* K2Se4Zn3 (Ibam, #72): r2SCAN with independent particles and HSE06's gap Abbe number 12.7, spread of the onset of absorption between polarisations 0.07 eV, electronic permittivity by independent particles 4.99
* GeHfO4 (I41/a, #88): r2SCAN with independent particles and HSE06's gap Abbe number 53.9, spread of the onset of absorption between polarisations 0.07 eV, electronic permittivity by independent particles 3.99, limiting solar efficiency of a film 500 nm thick 0.0 %, absorption coefficient at 589 nm 0.00 per μm